* SrRuP (P4/nmm): DFT-r2SCAN unit-cell volume (6 atoms) 146.8 Å³, volume per atom 24.46 Å³
* LaGaIn2O6 (R-3): DFT-PBEsol conventional cell volume (hexagonal axes, Z = 3) 427.6 Å³
* InC (P6_3/mmc, #194): DFT-r2SCAN conventional cell volume (Z = 2) 65.06 Å³
* Mg2RuRh (Pmmn, #59): DFT-r2SCAN conventional cell volume 120.7 Å³, number of atoms in the cell 8
* CdHfN2 (P3m1, #156): DFT-r2SCAN volume of the unit cell 54.55 Å³, number of formula units Z 1, volume per atom 13.64 Å³
* HfCoPdSi2 (I-4m2): DFT-PBE unit cell volume 146.8 Å³, number of formula units Z 2, volume per atom 14.68 Å³
* coronene (C24H12): PET-MAD-S 1.6+D3(BJ) (machine-learned potential) (remark: doubtful: it relaxed to a cell whose proportions differ from the given one's by over 8%) unit cell volume 692.4 Å³, number of formula units Z 2
* Cs2BaSrCl6 (P4/m): PET-OMat-S+D3(BJ) (machine-learned potential) unit cell volume (10 atoms) 375.7 Å³
* Ga2SnGe5 (P-42m, #111): DFT-r2SCAN unit-cell volume 195.5 Å³, number of formula units Z 1
* Tb2FeGa8 (P4/mmm, #123): DFT-PBE unit cell volume 202.6 Å³, number of formula units Z 1
* NaLaAu4O8 (I-4, #82): DFT-r2SCAN unit cell volume 380.0 Å³, number of atoms in the cell 28
* Cd4Mg2SeTe5 (Cm, #8): DFT-r2SCAN unit-cell volume (24 atoms) 803.4 Å³, volume per atom 33.48 Å³